compound  symmetry  theory  remark  result
ScSbSe  #129  HISS+SOC  -  conventional cell volume 144.3 Å³; number of formula units Z 2
DyPt₂Si₂  #129  DFT-r2SCAN  -  unit cell volume (10 atoms) 172.9 Å³; volume per atom 17.29 Å³
SrPbZr₂O₆  #25  DFT-PBE  -  unit cell volume (10 atoms) 148.3 Å³; volume per atom 14.83 Å³
Ag2CuAl2  C2/m  DFT-r2SCAN  -  cell volume V 151.7 Å³; number of atoms in the cell 10; volume per atom 15.17 Å³
Y3In3Se2S4  P1  PET-OMat-S (machine-learned potential)  doubtful: the cells may differ in a second way, such as a distortion that only some of them made, so their differences needn't come from the stated change  volume of the unit cell 333.3 Å³; number of atoms in the cell 12; volume per atom 27.77 Å³
NbF  P1  DFT-r2SCAN  -  unit cell volume 1241 Å³; number of atoms in the cell 66
Mn3Si6O16  P-1  r²SCAN+U+rVV10  -  volume of the conventional unit cell 621.5 Å³; number of atoms in the cell 50
scandium aluminate  #161  r²SCAN+rVV10  -  cell volume (hexagonal axes, 30 atoms) 290.7 Å³
KNa₂Ni₂O₄  #14  r²SCAN+U  -  unit cell volume (Z = 4) 498.6 Å³; volume per atom 13.85 Å³
3C-gallium phosphide  -  SCAN  -  cell volume 164.1 Å³; number of atoms in the cell 8
Sr₃Cd₄La  #123  PET-MAD-S 1.6 (machine-learned potential)  -  unit cell volume 255.4 Å³; number of formula units Z 1
Mn₂Rh₅Cu  #139  DFT-PBEsol  not the ground state  unit cell volume 208.4 Å³; number of formula units Z 2; volume per atom 13.02 Å³